tetragonal LuCuSbF (P4/nmm) was studied in HSE06 hybrid DFT, where its calculated smallest valence-to-conduction band separation at the same k-point equals 0.35 eV.

cubic Cs$_{2}$HgCdCl$_{6}$ (cesium mercury cadmium chloride) (Fm$\bar{3}$m) was studied in HSE06 hybrid DFT, where its calculated smallest valence-to-conduction band separation at the same k-point equals 1.74 eV.

Within HSE06 hybrid DFT, monoclinic barium bromate (Cm) is found to have a calculated smallest valence-to-conduction band separation at the same k-point of 5.34 eV.

Within r2SCAN meta-GGA, rhombohedral K$_{4}$PbF$_{6}$ (potassium lead fluoride) (R$\bar{3}$c) is found to have a calculated smallest valence-to-conduction band separation at the same k-point of 5.36 eV.

Within HSE06 hybrid DFT, rhombohedral NaSb(BO$_{3}$)$_{2}$ (R$\bar{3}$) is found to have a calculated smallest valence-to-conduction band separation at the same k-point of 5.94 eV.

Experimentally, Cu2ZnSiTe4 (stannite, I-42m) has a band gap of 1.47 eV (300 K, direct). Experimentally, Cu2ZnSiTe4 (tetragonal) has a density of 5.795 g/cm³ (from X-ray cell). Experimentally, Cu2ZnSiTe4 (tetragonal, I-42m) has a band gap of 1.47 eV. Cu2ZnSiTe4 (I-4) was studied in HSEsol, where its calculated smallest valence-to-conduction band separation at the same k-point equals 1.56 eV, its calculated energy gap including spin-orbit interaction equals 1.14 eV, its crystallographic density D$_{x}$ equals 5.84 g/cc and its E$_{compound}$ − E$_{competing}$ phases equals -11 meV per atom.

Within HSE06 hybrid DFT, orthorhombic RbCaBi intermetallic (Pnma) is found to have a calculated smallest valence-to-conduction band separation at the same k-point of 1.40 eV.

Cr2V7O10 (P-1) was studied in r2SCAN+U, where its calculated smallest valence-to-conduction band separation at the same k-point equals 1.31 eV.

antiperovskite K$_{3}$OI was studied in HSE06 hybrid DFT, where its calculated smallest valence-to-conduction band separation at the same k-point equals 2.37 eV.

Within HSE06 hybrid DFT, orthorhombic CuAl$_{2}$PN$_{4}$ (Pnma) is found to have a calculated smallest valence-to-conduction band separation at the same k-point of 4.19 eV.

CsRh3Se5 (C2/m) was studied in HSE06 hybrid DFT, where its calculated smallest valence-to-conduction band separation at the same k-point equals 1.19 eV.

Within HSE06 hybrid DFT, monoclinic ordered BeBr$_{0.5}$Cl$_{1.5}$ (Pc) is found to have a calculated smallest valence-to-conduction band separation at the same k-point of 7.48 eV, a crystallographic density D$_{x}$ of 2.47 g/cc and an E$_{compound}$ − E$_{competing}$ phases of 39 meV per atom.